DFT results

Within r²SCAN, Y₅Ni₂In₄ [Pbam, #55] is found to have a Fermi-level density of states of 0.61 per eV per atom.